Simulation summary

[DFT (PBEsol)] Hf₅TaC₆ (#12): volume of the unit cell (24 atoms) = 287.7 Å³
[r²SCAN+U] ZnNiSi₂O₆ (#15): volume of the unit cell = 430.8 Å³, number of formula units Z = 4, volume per atom = 10.77 Å³